{"formula": "monoclinic F3H2P", "sg": "Cm, No. 8", "xc": "r2SCAN+D4", "magnetic moment [μB per formula unit]": 0.00}
{"formula": "Mn2FeSi", "sg": "F-43m", "xc": "GGA-PBEsol", "total spin moment [μB/formula unit]": 0.00}
{"formula": "CuCl2", "sg": "P21/c", "xc": "r2SCAN+rVV10", "remark": "other calculations of this phase find no net moment", "net magnetic moment [μB per formula unit]": 1.00}
{"formula": "La4Ti9Si4O30", "sg": "C2/m", "xc": "r²SCAN", "total spin moment [μB/formula unit]": 0.00}